Simulation summary

| crystal | symmetry | theory | result |
|---|---|---|---|
| Cd4SnS5 | I4/mmm, tetragonal | HSE06 hybrid DFT | cell volume V (Z = 2) 422.1 Å³ |
| Rb2CuInCl6 | Fm-3m, cubic | r2SCAN meta-GGA | cell volume V 1030 Å³; number of formula units Z 4 |
| TaC2 | P6/mmm, hexagonal | DFT (PBE) | cell volume V 27.68 Å³; number of formula units Z 1 |
| Zr3V3Au2 | R32, rhombohedral | PET-OMat-S (machine-learned potential) | cell volume V (hexagonal axes, Z = 3) 431.7 Å³ |
| CoFe | P-1, triclinic | MEAM (force field) | cell volume V (Z = 1) 22.83 Å³ |
| In3ScO6 | R-3, rhombohedral | r2SCAN meta-GGA | cell volume V (hexagonal axes) 770.1 Å³; number of atoms in the cell 60; volume per atom 12.84 Å³ |
| Zr2PdAu3Al2 | P3m1, trigonal | HSE06 hybrid DFT | cell volume V 144.3 Å³; number of atoms in the cell 8 |
| CaMnGe2O6 | C2/c, monoclinic | r2SCAN meta-GGA | cell volume V 495.2 Å³; number of atoms in the cell 40; volume per atom 12.38 Å³ |
| Zn2HfO4 | Fd-3m, cubic | PET-MAD-S 1.6 (machine-learned potential) | cell volume V (Z = 8) 646.3 Å³; volume per atom 11.54 Å³ |
| PbSbSe2I | C2/m, monoclinic | DFT (PBEsol) | cell volume V 629.5 Å³; number of atoms in the cell 20 |
| Li3SrCuN2 | Imma, orthorhombic | r2SCAN meta-GGA | cell volume V 383.9 Å³; number of formula units Z 4 |
| Sr2TiSnO6 | P4/mmm | rigid-ion Morse (force field) | cell volume V (Z = 1) 127.5 Å³; volume per atom 12.75 Å³ |
| LiNbTeO6 | R3, rhombohedral | r2SCAN meta-GGA | cell volume V (hexagonal axes) 305.3 Å³; number of atoms in the cell 27; volume per atom 11.31 Å³ |
| B2 MgAg | Pm-3m, cubic | DFT (PBEsol) | cell volume V (2 atoms) 35.42 Å³; volume per atom 17.71 Å³ |
| Li2NiCoO4 | C2/m, monoclinic | r2SCAN+U | cell volume V 260.5 Å³; number of atoms in the cell 32 |
| CoMnS3 | P21/m, monoclinic | MACE-MPA-0 (machine-learned potential) | cell volume V (Z = 2) 159.9 Å³ |
| ErBrCl2 | C2, monoclinic | vdW-DF3-opt2 | cell volume V (Z = 4) 467.0 Å³ |
| BaGa2SiSe6 | P1, triclinic | r2SCAN+rVV10 | cell volume V 261.8 Å³; number of formula units Z 1 |
| LaMgBeH7 | Cm, monoclinic | r2SCANh | cell volume V (Z = 2) 201.4 Å³; volume per atom 10.07 Å³ |
| ScSb3Te6 | P21/m, monoclinic | r2SCAN+rVV10 | cell volume V 649.2 Å³; number of atoms in the cell 20; volume per atom 32.46 Å³ |
| Pb4AsSbBr2 | P2/m, monoclinic | DFT (PBEsol) | cell volume V (Z = 1) 248.7 Å³; volume per atom 31.09 Å³ |
| Sr2SH2 | P-3m1 | WC | cell volume V 102.1 Å³; number of atoms in the cell 5 |
| RbLiAg2Se2 | C2/m, monoclinic | r2SCAN+D3(BJ)-ATM | cell volume V (12 atoms) 362.3 Å³ |
| LuScV2O8 | I-4, tetragonal | HSE06 hybrid DFT | cell volume V 261.1 Å³; number of atoms in the cell 24; volume per atom 10.88 Å³ |